DFT results

| Compound | Space group | Method | Result |
|---|---|---|---|
| CaYPTe | R3m | r²SCAN | unit cell volume (hexagonal axes, 12 atoms) 328.7 Å³ |
| Sc3Ir2Ge3 | Cmcm | r²SCAN | unit cell volume (Z = 4) 567.4 Å³ |